At the r2SCAN+U+rVV10 level, Fe3(PO4)(OH)6·3H2O [C2] shows a unit-cell volume (Z = 4) of 1025 Å³ and a volume per atom of 8.840 Å³. At the EAM (force field) level, β1-Cu₃Al [Fm-3m] shows a unit-cell volume of 211.5 Å³ and a number of formula units Z of 4. At the EAM (force field) level, NiMo [Pm-3m] shows a unit-cell volume of 27.49 Å³ and a number of atoms in the cell of 2. At the r²SCAN level, NaTmS₂ [R-3m] shows a unit-cell volume (hexagonal axes, Z = 3) of 264.8 Å³ and a volume per atom of 22.06 Å³. According to PET-OMat-S+D3(BJ) (machine-learned potential), RbInBr₄ [P2₁/c] has a unit-cell volume of 413.2 Å³, a number of formula units Z of 2 and a volume per atom of 34.43 Å³. According to PET-OMat-S (machine-learned potential), half-Heusler NbIrGe has a unit-cell volume of 219.6 Å³ and a number of formula units Z of 4. At the GGA-PBEsol level, Cd₆SSe₂Te₃ [P3m1] shows a unit-cell volume of 366.2 Å³, a number of formula units Z of 1 and a volume per atom of 30.51 Å³. At the r2SCAN+rVV10 level, LiSbO₂ [C2/c] shows a unit-cell volume (16 atoms) of 218.6 Å³. At the mBEEF level, Be₂CdZn₂S₅ [R3m] shows a unit-cell volume (hexagonal axes, Z = 3) of 561.0 Å³. According to PET-MAD-S 1.6 (machine-learned potential), ordered In₀.₈Ga₀.₂As₀.₈Sb₀.₂ [R3m] has a unit-cell volume (hexagonal axes, 30 atoms) of 855.3 Å³ and a volume per atom of 28.51 Å³. At the GGA-PBEsol level, CaCdV₂O₇ [C2] shows a unit-cell volume (22 atoms) of 313.4 Å³. According to GGA-PBE, KCrSSe [R3m] has a unit-cell volume (hexagonal axes, 12 atoms) of 266.8 Å³. According to GGA-PBEsol, Al₂B₂SbP₃ [Fmm2] has a unit-cell volume of 553.0 Å³, a number of formula units Z of 4 and a volume per atom of 17.28 Å³. According to r2SCAN+rVV10, CsSc₂₀S₂₂ [Pmm2] has a unit-cell volume (43 atoms) of 835.9 Å³. At the GGA-PBEsol level, orthorhombic magnesium germanium nitride shows a unit-cell volume of 188.7 Å³, a number of formula units Z of 4 and a volume per atom of 11.79 Å³. According to SevenNet-l3i5 (machine-learned potential), W₁₂TaMo [P-1] has a unit-cell volume of 227.6 Å³ and a number of formula units Z of 1. According to r2SCANh, AgPtO(AsO₄) [C2/c] has a unit-cell volume of 393.6 Å³, a number of atoms in the cell of 32 and a volume per atom of 12.30 Å³. At the r²SCAN level, PaPt₃ [P6₃/mmc] shows a unit-cell volume (8 atoms) of 143.8 Å³. According to r²SCAN, Na₃CuTi₃S₈ [R-3m] has a unit-cell volume (hexagonal axes, Z = 3) of 861.3 Å³. According to SevenNet-0 (machine-learned potential), TaNbN [P3m1] has a unit-cell volume (3 atoms) of 41.23 Å³. According to r2SCAN+U, MnVO4 [I-4m2] has a unit-cell volume of 128.3 Å³ and a number of atoms in the cell of 12. According to r²SCAN, Sc₄P₃N [Pm-3m] has a unit-cell volume (8 atoms) of 136.7 Å³. At the rev-vdW-DF2 level, cubic niobium-three-tin shows a unit-cell volume (8 atoms) of 149.4 Å³. At the r²SCAN level, La₃Sc₂Ge₃ [P6₃/mcm] shows a unit-cell volume of 421.1 Å³ and a number of formula units Z of 2.